First-principles data

HSE06 hybrid DFT run on ScIn4N5 [No. 8], Al substituting for In (AlIn) (site 4 of 4), 1/12 substitution finished: computed widest gap near the Fermi level = 1.676 eV, computed gap between filled and empty levels = 1.676 eV